Computed values

We ran r²SCAN+rVV10 shifted to the HSE06 gap on YBi3Se6 (P2_1/m, monoclinic) and found that its calculated absorption onset energy minus bandgap is 0.24 eV, its lowest photon energy with direct absorption coefficient α_dir ≥ 10 μm⁻¹ is 2.24 eV, its coefficient of direct absorption for 589 nm light is 4.7 per μm and its limiting efficiency of a 0.5-micrometre-thick solar cell based on the direct absorption spectrum is 24.1 %.
We ran hybrid DFT (HSE06) on PbSi2Ge (Cm, monoclinic) and found that its formation enthalpy is 0.28 eV/atom.
When a film of NbB2(11-20) on TiSi(001), fit 2 is calculated with r²SCAN+rVV10, the interfacial work of separation is 3.15 J m⁻², the closest atomic contact across the interface is 2.04 angstrom and the contact potential Vc is 0.885 eV.
We ran r²SCAN+rVV10 with HSE06 band edges on a Zn vacancy (VZn) in CdZn4Te4S (Imm2, orthorhombic) (defect at 4d (0, 0.2, 0.05), synthesis conditions under which it forms most readily) (remark: further charges may be stable) and found that its formation energy (charge +3, Fermi level at VBM) is 2.25 eV, its formation energy (charge +2, Fermi level at VBM) is 1.88 eV, its formation energy (charge +1, Fermi level at VBM) is 1.95 eV, its formation energy (charge 0, Fermi level at VBM) is 1.95 eV, its formation energy (charge -1, Fermi level at VBM) is 2.15 eV and its formation energy (charge -2, Fermi level at VBM) is 2.66 eV.